Calculated properties

amorphous Ge–Te–S (21 at.% Ge, 18 at.% Te and 61 at.% S)
functional: r²SCAN+rVV10
remark: a learned potential made the glass
harmonic heat capacity (100 K): 0.242 J/(g K)
harmonic heat capacity (150 K): 0.307 J/(g K)
harmonic heat capacity (200 K): 0.347 J/(g K)
harmonic heat capacity (250 K): 0.372 J/(g K)
harmonic heat capacity (300 K): 0.388 J/(g K)
harmonic heat capacity (400 K): 0.406 J/(g K)

amorphous titanium hafnium oxide (Hf/(Ti+Hf) = 0.15)
functional: r²SCAN+rVV10
remark: a learned potential made the glass
harmonic heat capacity (100 K): 0.198 J/(g K)
harmonic heat capacity (150 K): 0.321 J/(g K)
harmonic heat capacity (200 K): 0.419 J/(g K)
harmonic heat capacity (250 K): 0.493 J/(g K)
harmonic heat capacity (300 K): 0.548 J/(g K)
harmonic heat capacity (400 K): 0.619 J/(g K)

amorphous Al49Zr20K17B14 oxide
functional: r²SCAN+rVV10
remark: a learned potential made the glass
harmonic heat capacity (100 K): 0.261 J/(g K)
harmonic heat capacity (150 K): 0.393 J/(g K)
harmonic heat capacity (200 K): 0.501 J/(g K)
harmonic heat capacity (250 K): 0.588 J/(g K)
harmonic heat capacity (300 K): 0.657 J/(g K)
harmonic heat capacity (400 K): 0.754 J/(g K)

amorphous Zn$_{0.46}$In$_{0.26}$Zr$_{0.15}$Ga$_{0.13}$O$_{x}$
functional: r²SCAN+rVV10
remark: a learned potential made the glass
harmonic heat capacity (100 K): 0.201 J/(g K)
harmonic heat capacity (150 K): 0.291 J/(g K)
harmonic heat capacity (200 K): 0.359 J/(g K)
harmonic heat capacity (250 K): 0.408 J/(g K)
harmonic heat capacity (300 K): 0.443 J/(g K)
harmonic heat capacity (400 K): 0.487 J/(g K)

amorphous P–Te–Se (10 at.% P, 64 at.% Te and 26 at.% Se)
functional: r²SCAN+rVV10
remark: a learned potential made the glass
harmonic heat capacity (100 K): 0.185 J/(g K)
harmonic heat capacity (150 K): 0.207 J/(g K)
harmonic heat capacity (200 K): 0.218 J/(g K)
harmonic heat capacity (250 K): 0.224 J/(g K)
harmonic heat capacity (300 K): 0.228 J/(g K)
harmonic heat capacity (400 K): 0.231 J/(g K)

amorphous Si$_{0.58}$Ca$_{0.42}$O$_{x}$
functional: r²SCAN+rVV10
remark: a learned potential made the glass
harmonic heat capacity (100 K): 0.293 J/(g K)
harmonic heat capacity (150 K): 0.446 J/(g K)
harmonic heat capacity (200 K): 0.565 J/(g K)
harmonic heat capacity (250 K): 0.658 J/(g K)
harmonic heat capacity (300 K): 0.733 J/(g K)
harmonic heat capacity (400 K): 0.842 J/(g K)

amorphous Fe–B–C (71 at.% Fe, 22 at.% B and 7 at.% C)
functional: r²SCAN
remark: a learned potential made the glass
harmonic heat capacity (100 K): 0.234 J/(g K)
harmonic heat capacity (150 K): 0.341 J/(g K)
harmonic heat capacity (200 K): 0.410 J/(g K)
harmonic heat capacity (250 K): 0.455 J/(g K)
harmonic heat capacity (300 K): 0.485 J/(g K)
harmonic heat capacity (400 K): 0.522 J/(g K)

amorphous W–Ti–Zn (57 at.% W, 35 at.% Ti and 8 at.% Zn)
functional: r²SCAN
remark: a learned potential made the glass; some cells are partly ordered
harmonic heat capacity (100 K): 0.127 J/(g K)
harmonic heat capacity (150 K): 0.159 J/(g K)
harmonic heat capacity (200 K): 0.173 J/(g K)
harmonic heat capacity (250 K): 0.181 J/(g K)
harmonic heat capacity (300 K): 0.186 J/(g K)
harmonic heat capacity (400 K): 0.190 J/(g K)

amorphous Hf-Al-O-N (cation ratio Hf:Al = 72:28, N/(N+O) = 0.5)
functional: r²SCAN+rVV10
remark: a learned potential made the glass
harmonic heat capacity (100 K): 0.116 J/(g K)
harmonic heat capacity (150 K): 0.172 J/(g K)
harmonic heat capacity (200 K): 0.220 J/(g K)
harmonic heat capacity (250 K): 0.257 J/(g K)
harmonic heat capacity (300 K): 0.285 J/(g K)
harmonic heat capacity (400 K): 0.322 J/(g K)

amorphous Si-La-B-O-N (cation ratio Si:La:B = 68:26:6, N/(N+O) = 0.45)
functional: r²SCAN+rVV10
remark: a learned potential made the glass
harmonic heat capacity (100 K): 0.185 J/(g K)
harmonic heat capacity (150 K): 0.284 J/(g K)
harmonic heat capacity (200 K): 0.368 J/(g K)
harmonic heat capacity (250 K): 0.439 J/(g K)
harmonic heat capacity (300 K): 0.497 J/(g K)
harmonic heat capacity (400 K): 0.583 J/(g K)

amorphous In60Ga35Sn5 oxide
functional: r²SCAN+rVV10
remark: a learned potential made the glass
harmonic heat capacity (500 K): 0.460 J/(g K)
harmonic heat capacity (600 K): 0.474 J/(g K)

amorphous Si$_{0.29}$C$_{0.591}$N$_{0.118}$:H (7 at.% H, mass density 2.098 g cm⁻³)
functional: r²SCAN+rVV10
remark: a learned potential made the glass
harmonic heat capacity (500 K): 1.12 J/(g K)
harmonic heat capacity (600 K): 1.22 J/(g K)

amorphous Si-Al-O-N (cation ratio Si:Al = 81:19, N/(N+O) = 0.48)
functional: r²SCAN+rVV10
remark: a learned potential made the glass
harmonic heat capacity (500 K): 0.970 J/(g K)
harmonic heat capacity (600 K): 1.04 J/(g K)

amorphous Si66B27Ba7 oxynitride with 19% N
functional: r²SCAN+rVV10
remark: a learned potential made the glass
harmonic heat capacity (100 K): 0.241 J/(g K)
harmonic heat capacity (150 K): 0.372 J/(g K)
harmonic heat capacity (200 K): 0.486 J/(g K)
harmonic heat capacity (250 K): 0.584 J/(g K)
harmonic heat capacity (300 K): 0.668 J/(g K)
harmonic heat capacity (400 K): 0.798 J/(g K)

amorphous Nb$_{0.35}$Si$_{0.07}$Te$_{0.58}$O$_{x}$
functional: r²SCAN+rVV10
remark: a learned potential made the glass
harmonic heat capacity (500 K): 0.489 J/(g K)
harmonic heat capacity (600 K): 0.506 J/(g K)

amorphous Sn$_{0.59}$Al$_{0.25}$Ga$_{0.16}$O$_{x}$
functional: r²SCAN+rVV10
remark: a learned potential made the glass
harmonic heat capacity (500 K): 0.524 J/(g K)
harmonic heat capacity (600 K): 0.544 J/(g K)

amorphous Ge–As–Sb–Se (26 at.% Ge, 5 at.% As, 13 at.% Sb and 56 at.% Se)
functional: r²SCAN+rVV10
remark: a learned potential made the glass
harmonic heat capacity (500 K): 0.296 J/(g K)
harmonic heat capacity (600 K): 0.298 J/(g K)

amorphous In$_{0.5}$Hf$_{0.27}$Si$_{0.17}$Ge$_{0.06}$O$_{x}$
functional: r²SCAN+rVV10
remark: a learned potential made the glass
harmonic heat capacity (100 K): 0.155 J/(g K)
harmonic heat capacity (150 K): 0.227 J/(g K)
harmonic heat capacity (200 K): 0.282 J/(g K)
harmonic heat capacity (250 K): 0.324 J/(g K)
harmonic heat capacity (300 K): 0.356 J/(g K)
harmonic heat capacity (400 K): 0.398 J/(g K)

amorphous Si48B27N25 at 2.576 g/cm³
functional: r²SCAN+rVV10
remark: a learned potential made the glass
harmonic heat capacity (500 K): 1.01 J/(g K)
harmonic heat capacity (600 K): 1.07 J/(g K)

amorphous B$_{2}$O$_{3}$-BaO-Al$_{2}$O$_{3}$ (20 mol% BaO and 9 mol% Al$_{2}$O$_{3}$, balance B$_{2}$O$_{3}$)
functional: r²SCAN+rVV10
remark: a learned potential made the glass
harmonic heat capacity (500 K): 0.901 J/(g K)
harmonic heat capacity (600 K): 0.973 J/(g K)

amorphous Si$_{0.58}$Ca$_{0.33}$Zr$_{0.09}$O$_{x}$
functional: r²SCAN+rVV10
remark: a learned potential made the glass
harmonic heat capacity (100 K): 0.270 J/(g K)
harmonic heat capacity (150 K): 0.414 J/(g K)
harmonic heat capacity (200 K): 0.526 J/(g K)
harmonic heat capacity (250 K): 0.615 J/(g K)
harmonic heat capacity (300 K): 0.686 J/(g K)
harmonic heat capacity (400 K): 0.789 J/(g K)

amorphous As15Ge13Se72
functional: r²SCAN+rVV10
remark: a learned potential made the glass
harmonic heat capacity (500 K): 0.315 J/(g K)
harmonic heat capacity (600 K): 0.317 J/(g K)

amorphous Al$_{0.36}$Ge$_{0.3}$Zr$_{0.19}$La$_{0.15}$O$_{x}$
functional: r²SCAN+rVV10
remark: a learned potential made the glass
harmonic heat capacity (500 K): 0.608 J/(g K)
harmonic heat capacity (600 K): 0.633 J/(g K)

amorphous Sb18Si7Te70Se5
functional: r²SCAN+rVV10
remark: a learned potential made the glass
harmonic heat capacity (500 K): 0.210 J/(g K)
harmonic heat capacity (600 K): 0.211 J/(g K)

amorphous Sb20Ge14Se66
functional: r²SCAN+rVV10
remark: a learned potential made the glass
harmonic heat capacity (100 K): 0.207 J/(g K)
harmonic heat capacity (150 K): 0.243 J/(g K)
harmonic heat capacity (200 K): 0.260 J/(g K)
harmonic heat capacity (250 K): 0.269 J/(g K)
harmonic heat capacity (300 K): 0.275 J/(g K)
harmonic heat capacity (400 K): 0.280 J/(g K)

amorphous gallium-iron (75 at.% Ga and 25 at.% Fe)
functional: r²SCAN
remark: a learned potential made the glass
harmonic heat capacity (100 K): 0.256 J/(g K)
harmonic heat capacity (150 K): 0.310 J/(g K)
harmonic heat capacity (200 K): 0.336 J/(g K)
harmonic heat capacity (250 K): 0.349 J/(g K)
harmonic heat capacity (300 K): 0.357 J/(g K)
harmonic heat capacity (400 K): 0.365 J/(g K)

amorphous Hf-Al-La-Zr-O-N (cation ratio Hf:Al:La:Zr = 46:26:15:13, N/(N+O) = 0.34)
functional: r²SCAN+rVV10
remark: a learned potential made the glass
harmonic heat capacity (100 K): 0.135 J/(g K)
harmonic heat capacity (150 K): 0.200 J/(g K)
harmonic heat capacity (200 K): 0.253 J/(g K)
harmonic heat capacity (250 K): 0.293 J/(g K)
harmonic heat capacity (300 K): 0.323 J/(g K)
harmonic heat capacity (400 K): 0.362 J/(g K)

amorphous W90Si10
functional: r²SCAN
remark: a learned potential made the glass; some cells are partly ordered
harmonic heat capacity (100 K): 0.101 J/(g K)
harmonic heat capacity (150 K): 0.121 J/(g K)
harmonic heat capacity (200 K): 0.131 J/(g K)
harmonic heat capacity (250 K): 0.137 J/(g K)
harmonic heat capacity (300 K): 0.140 J/(g K)
harmonic heat capacity (400 K): 0.143 J/(g K)

amorphous Sn$_{0.62}$In$_{0.27}$Al$_{0.11}$O$_{x}$
functional: r²SCAN+rVV10
remark: a learned potential made the glass
harmonic heat capacity (100 K): 0.160 J/(g K)
harmonic heat capacity (150 K): 0.239 J/(g K)
harmonic heat capacity (200 K): 0.302 J/(g K)
harmonic heat capacity (250 K): 0.350 J/(g K)
harmonic heat capacity (300 K): 0.385 J/(g K)
harmonic heat capacity (400 K): 0.431 J/(g K)

amorphous In74Hf21Sn5 oxide
functional: r²SCAN+rVV10
remark: a learned potential made the glass
harmonic heat capacity (500 K): 0.386 J/(g K)
harmonic heat capacity (600 K): 0.397 J/(g K)

amorphous B$_{0.56}$Ca$_{0.38}$Al$_{0.06}$O$_{x}$
functional: r²SCAN+rVV10
remark: a learned potential made the glass
harmonic heat capacity (100 K): 0.319 J/(g K)
harmonic heat capacity (150 K): 0.482 J/(g K)
harmonic heat capacity (200 K): 0.610 J/(g K)
harmonic heat capacity (250 K): 0.715 J/(g K)
harmonic heat capacity (300 K): 0.803 J/(g K)
harmonic heat capacity (400 K): 0.936 J/(g K)

amorphous HfSiYO$_{x}$ (Hf:Si:Y = 82:13:5)
functional: r²SCAN+rVV10
remark: a learned potential made the glass
harmonic heat capacity (500 K): 0.351 J/(g K)
harmonic heat capacity (600 K): 0.364 J/(g K)